Computed values

| compound | space group | theory | result |
|---|---|---|---|
| TaHfK2O6 | P4/mmm | MS-PBEl | unit cell volume 137.1 Å³; number of formula units Z 1; volume per atom 13.71 Å³ |
| HfRu5Si4 | P4/mmm | SOGGA | unit cell volume (10 atoms) 130.2 Å³ |
| Ru3W | Pmmm | DFT-LDA | unit cell volume (4 atoms) 55.13 Å³; volume per atom 13.78 Å³ |
| SrPb2B3P3O15 | C2 | r2SCAN meta-GGA | unit cell volume (Z = 2) 566.3 Å³; volume per atom 11.80 Å³ |